DFT results

PBEsol+SOC gives Hf2GaC in P63/mmc a free-carrier plasma frequency of 4.1 eV, a root-mean-square Fermi velocity of 0.61 ×10⁶ m/s, a Fermi-level density of states g(EF) summed over spin of 0.27 per eV per atom, an electron-phonon coupling strength of 0.25, an electron-phonon coupling parameter for transport of 0.28 and a phonon energy at which the cumulative transport electron-phonon coupling reaches half its total of 16 meV.
PET-MAD-S 1.6 (machine-learned potential) gives cubic KAg3HfTe4 in P-43m (remark: without LO-TO splitting) a highest-frequency Γ mode without LO–TO splitting of 201 cm^-1.
r2SCAN+rVV10 with HSE06 band edges predicts that a Fe(110) coating on Nb2O5(100) has a Schottky barrier to the conduction band of 0.69 eV.
DFT-r2SCAN predicts that monoclinic CoPtGe2 in P21/m has a colour parameter L* of 77, a color coordinate a* of 0.00, a b* (CIELAB color) of 5 and a chroma in the CIE L*a*b* colour space of 5.